Simulation summary

Task: estimate the r2SCAN result for zircon-type neodymium vanadate.
Answer: unit-cell volume 349.0 Å³, number of formula units Z 4 and volume per atom 14.54 Å³

Q: What does r2SCAN give for SiBO3F [R3, rhombohedral]?
A: The unit-cell volume (hexagonal axes) is 280.4 Å³, the number of formula units Z is 3 and the volume per atom is 15.58 Å³.

Task: estimate the MACE-MPA-0 (machine-learned potential) result for Rb4OBr2 [I4/mmm].
Answer: unit-cell volume (Z = 2) 527.9 Å³

Q: What does r2SCAN give for ZnAg3Sr3 [C2/m, monoclinic]?
A: The unit-cell volume (28 atoms) is 805.0 Å³.

Q: What does r2SCAN give for La3MnPd12 [P4/mmm]?
A: The unit-cell volume (16 atoms) is 282.6 Å³.

Q: What does LDA give for SnAuLi2 [F-43m, cubic]?
A: The unit-cell volume (Z = 4) is 258.4 Å³.

Q: What does PBEsol give for YFe3 [R-3m]?
A: The unit-cell volume (hexagonal axes) is 511.8 Å³, the number of formula units Z is 9 and the volume per atom is 14.22 Å³.

Task: estimate the r2SCAN result for Sr2Au3TaO6 [P6322].
Answer: unit-cell volume (Z = 2) 407.3 Å³ and volume per atom 16.97 Å³